{"formula": "tetragonal LiFeO2 (lithium iron(III) oxide)", "sg": "I41/amd, #141", "xc": "r²SCAN", "remark": "other calculations of this phase find no net moment", "net moment [μB/formula unit]": 4.88}
{"formula": "monoclinic Li2Mn4FeAlO8", "sg": "Cc, #9", "xc": "r2SCAN+U", "net moment [μB/formula unit]": 0.00}
{"formula": "Co3Bi", "sg": "Pmna", "xc": "r2SCAN+rVV10", "remark": "the magnetic order is undecided", "net moment [μB/formula unit]": 5.39}
{"formula": "monoclinic CaWO4 (calcium tungstate)", "sg": "P2/c, #13", "xc": "HSE06", "net moment [μB/formula unit]": 0.00}
{"formula": "Pr3Bi2Te", "sg": "C2/c", "xc": "r2SCAN+rVV10", "remark": "4f moments left out", "net moment [μB/formula unit]": 0.00}
{"formula": "monoclinic Pd8Au2Tl", "sg": "C2/m, #12", "xc": "r²SCAN", "net moment [μB/formula unit]": 0.00}
{"formula": "monoclinic RbNaLi3Br5", "sg": "P21, #4", "xc": "r²SCAN", "net moment [μB/formula unit]": 0.00}
{"formula": "rhombohedral La8MgCo6", "sg": "R-3, #148", "xc": "r²SCAN", "net moment [μB/formula unit]": 1.02}
{"formula": "chalcopyrite copper gallium sulfide", "sg": "I-42d, #122", "xc": "r²SCAN", "net moment [μB/formula unit]": 0.00}
{"formula": "orthorhombic PbSnSeS", "sg": "Pmn21, #31", "xc": "r2SCAN+rVV10", "net moment [μB/formula unit]": 0.00}
{"formula": "Ce2O2Te", "sg": "P-3m1", "xc": "TM", "remark": "another spin order may be lower", "net moment [μB/formula unit]": 2.00}
{"formula": "Ca2NiRh5B2", "sg": "P4/mbm", "xc": "PBEsol", "net moment [μB/formula unit]": 0.98}